Computed values

At the PET-MAD-S 1.6 (machine-learned potential) level, TaNbAsSb (Cm) shows a cell volume V (16 atoms) of 309.3 Å³.